Calculated properties

r2SCAN+rVV10 predicts that InNaK2I6 (R3) has a calculated least direct gap of 1.97 eV and a calculated band gap with spin-orbit coupling of 1.75 eV.